DFT results

[r2SCAN meta-GGA] amorphous SiO2/HfO2 with an oxide layer of 50% Pb and 50% Sr (remark: a learned potential made the glass): increase in total thickness (Δd) = 2.77 Å, energy per cation with respect to the bulk crystalline oxide = -0.796 eV